Task: estimate the r2SCAN result for NbRuSn (P-62m).
Answer: formation energy relative to the convex hull 101 meV per atom, energy of cohesion 5.56 eV atom⁻¹, electronic DOS g(E_F) 0.39 per eV per atom, band value of the electronic specific heat coefficient 2.73 mJ/(mol K²), theoretical density 10.04 g/cm3 and DFT+SOC formation energy -0.233 eV atom⁻¹

Task: estimate the r2SCAN result for AlAu4Sc2La (R-3m).
Answer: formation energy relative to the convex hull 83 meV per atom, energy of cohesion 4.44 eV atom⁻¹, electronic DOS g(E_F) 0.49 per eV per atom, band value of the electronic specific heat coefficient 9.12 mJ/(mol K²), theoretical density 10.23 g/cm3 and DFT+SOC formation energy -0.810 eV atom⁻¹

Task: estimate the r2SCAN result for Au3La2Sb (Fmmm).
Answer: formation energy relative to the convex hull 36 meV per atom, energy of cohesion 4.44 eV atom⁻¹, electronic DOS g(E_F) 0.37 per eV per atom, band value of the electronic specific heat coefficient 5.22 mJ/(mol K²), theoretical density 10.79 g/cm3 and DFT+SOC formation energy -1.006 eV atom⁻¹

Task: estimate the r2SCAN result for VFePt (Cmcm).
Answer: formation energy relative to the convex hull 83 meV per atom, energy of cohesion 5.38 eV atom⁻¹, electronic DOS g(E_F) 0.61 per eV per atom, band value of the electronic specific heat coefficient 4.32 mJ/(mol K²), theoretical density 12.1 g/cm3 and DFT+SOC formation energy -0.372 eV atom⁻¹

Q: What does r2SCAN give for GaNbZr (P4/nmm)?
A: The formation energy relative to the convex hull is 9 meV per atom, the energy of cohesion is 5.49 eV atom⁻¹, the electronic DOS g(E_F) is 0.81 per eV per atom, the band value of the electronic specific heat coefficient is 5.70 mJ/(mol K²) and the theoretical density is 7.42 g/cm3.

Task: estimate the r2SCAN result for RhNi2Se4 (P-1).
Answer: formation energy relative to the convex hull 28 meV per atom, energy of cohesion 3.95 eV atom⁻¹, electronic DOS g(E_F) 0.47 per eV per atom, band value of the electronic specific heat coefficient 7.77 mJ/(mol K²) and theoretical density 7.22 g/cm3

Task: estimate the r2SCAN+rVV10 result for Zr4CaSe8 (R-3m).
Answer: formation energy relative to the convex hull 7 meV per atom, energy of cohesion 5.37 eV atom⁻¹, electronic DOS g(E_F) 0.35 per eV per atom, band value of the electronic specific heat coefficient 10.8 mJ/(mol K²) and theoretical density 5.12 g/cm3

Q: What does r2SCAN+rVV10 give for FeNb2VSe10 (Pm)?
A: The formation energy relative to the convex hull is 10 meV per atom, the energy of cohesion is 4.31 eV atom⁻¹, the electronic DOS g(E_F) is 0.33 per eV per atom, the band value of the electronic specific heat coefficient is 10.8 mJ/(mol K²) and the theoretical density is 5.92 g/cm3.

Q: What does r2SCAN give for Ta2Nb5Cr (Pbam)?
A: The formation energy relative to the convex hull is 65 meV per atom, the energy of cohesion is 6.38 eV atom⁻¹, the electronic DOS g(E_F) is 0.96 per eV per atom, the band value of the electronic specific heat coefficient is 18.00 mJ/(mol K²), the theoretical density is 10.38 g/cm3 and the DFT+SOC formation energy is 0.059 eV atom⁻¹.

Q: What does r2SCAN give for Ir2FeCr (Pmm2)?
A: The formation energy relative to the convex hull is 35 meV per atom, the energy of cohesion is 5.79 eV atom⁻¹, the electronic DOS g(E_F) is 0.84 per eV per atom, the band value of the electronic specific heat coefficient is 7.92 mJ/(mol K²), the theoretical density is 15.34 g/cm3 and the DFT+SOC formation energy is -0.192 eV atom⁻¹.

Task: estimate the r2SCAN result for Ga3Zn2Y (P-1).
Answer: formation energy relative to the convex hull 90 meV per atom, energy of cohesion 2.94 eV atom⁻¹, electronic DOS g(E_F) 0.26 per eV per atom, band value of the electronic specific heat coefficient 3.72 mJ/(mol K²) and theoretical density 6.40 g/cm3

Q: What does r2SCAN+rVV10 give for PtBaAs2 (Cm)?
A: The formation energy relative to the convex hull is 91 meV per atom, the energy of cohesion is 4.52 eV atom⁻¹, the electronic DOS g(E_F) is 0.11 per eV per atom, the band value of the electronic specific heat coefficient is 1.00 mJ/(mol K²), the theoretical density is 7.73 g/cm3 and the DFT+SOC formation energy is -0.888 eV atom⁻¹.

Task: estimate the r2SCAN result for AlMn6P4 (P-6m2).
Answer: formation energy relative to the convex hull 106 meV per atom, energy of cohesion 3.80 eV atom⁻¹, electronic DOS g(E_F) 0.45 per eV per atom, band value of the electronic specific heat coefficient 11.7 mJ/(mol K²) and theoretical density 5.75 g/cm3

Task: estimate the r2SCAN result for Sc2RuZn (Fm-3m).
Answer: formation energy relative to the convex hull 45 meV per atom, energy of cohesion 4.47 eV atom⁻¹, electronic DOS g(E_F) 0.50 per eV per atom, band value of the electronic specific heat coefficient 4.72 mJ/(mol K²) and theoretical density 6.19 g/cm3

Q: What does r2SCAN give for SrAgIn3 (I4mm)?
A: The formation energy relative to the convex hull is 0.0 meV per atom, the energy of cohesion is 2.79 eV atom⁻¹, the electronic DOS g(E_F) is 0.38 per eV per atom, the band value of the electronic specific heat coefficient is 4.45 mJ/(mol K²) and the theoretical density is 6.71 g/cm3.

Q: What does r2SCAN+rVV10 give for Ag2SrSb2 (P4/nmm)?
A: The formation energy relative to the convex hull is 33 meV per atom, the energy of cohesion is 3.26 eV atom⁻¹, the electronic DOS g(E_F) is 0.25 per eV per atom, the band value of the electronic specific heat coefficient is 3.00 mJ/(mol K²), the theoretical density is 7.06 g/cm3 and the DFT+SOC formation energy is -0.489 eV atom⁻¹.

Task: estimate the r2SCAN result for In2Pd3Se2 (R-3m).
Answer: formation energy relative to the convex hull 69 meV per atom, energy of cohesion 3.66 eV atom⁻¹, electronic DOS g(E_F) 0.41 per eV per atom, band value of the electronic specific heat coefficient 6.86 mJ/(mol K²) and theoretical density 8.45 g/cm3

Q: What does r2SCAN+rVV10 give for La6As3P2S (C2/m)?
A: The formation energy relative to the convex hull is 7 meV per atom, the energy of cohesion is 5.69 eV atom⁻¹, the electronic DOS g(E_F) is 0.20 per eV per atom, the band value of the electronic specific heat coefficient is 5.6 mJ/(mol K²) and the theoretical density is 5.67 g/cm3.

Q: What does r2SCAN give for Al8Cu4Lu (I4/mmm)?
A: The formation energy relative to the convex hull is 3 meV per atom, the energy of cohesion is 4.06 eV atom⁻¹, the electronic DOS g(E_F) is 0.26 per eV per atom, the band value of the electronic specific heat coefficient is 7.8 mJ/(mol K²) and the theoretical density is 5.58 g/cm3.

Task: estimate the r2SCAN result for CaCu12 (I4/mmm).
Answer: formation energy relative to the convex hull 27 meV per atom, energy of cohesion 3.78 eV atom⁻¹, electronic DOS g(E_F) 0.31 per eV per atom, band value of the electronic specific heat coefficient 9.4 mJ/(mol K²) and theoretical density 7.90 g/cm3

Task: estimate the r2SCAN result for BaZn11Al (C2/m).
Answer: formation energy relative to the convex hull 103 meV per atom, energy of cohesion 1.79 eV atom⁻¹, electronic DOS g(E_F) 0.21 per eV per atom, band value of the electronic specific heat coefficient 6.2 mJ/(mol K²) and theoretical density 6.74 g/cm3

Q: What does r2SCAN give for CaPd2InGa (P4/nmm)?
A: The formation energy relative to the convex hull is 43 meV per atom, the energy of cohesion is 3.84 eV atom⁻¹, the electronic DOS g(E_F) is 0.46 per eV per atom, the band value of the electronic specific heat coefficient is 5.45 mJ/(mol K²) and the theoretical density is 7.13 g/cm3.

Task: estimate the r2SCAN result for Ga3AuBa (I4mm).
Answer: formation energy relative to the convex hull 14 meV per atom, energy of cohesion 3.38 eV atom⁻¹, electronic DOS g(E_F) 0.40 per eV per atom, band value of the electronic specific heat coefficient 4.70 mJ/(mol K²), theoretical density 7.98 g/cm3 and DFT+SOC formation energy -0.591 eV atom⁻¹

Q: What does r2SCAN+U give for Ti8Sr16O31 (P-1)?
A: The formation energy relative to the convex hull is 10 meV per atom, the electronic DOS g(E_F) is 0.016 per eV per atom, the band value of the electronic specific heat coefficient is 2.2 mJ/(mol K²) and the theoretical density is 4.96 g/cm3.